Simulation summary

SnGe5 [P3m1], at 1.5 GPa
functional: SevenNet-l3i5 (machine-learned potential)
lowest optical phonon frequency at Γ (imaginary shown as negative): 44.36 1/cm

double perovskite LiLa2RuO6, (100) slab
functional: DFT-r2SCAN
surface energy: 1.06 J m-2

Mn2ZrSnO6 [#146], 300 K
functional: r2SCAN+U
ω at 50% κ_ph accumulation (100 nm grains): 90 1/cm
ω at 90% κ_ph accumulation (100 nm grains): 237 1/cm

BaCu3Ga2 [C2/m]
functional: DFT-r2SCAN
ε″ (interband, 3 eV): 8.6
ε″ (interband, 5 eV): 5.3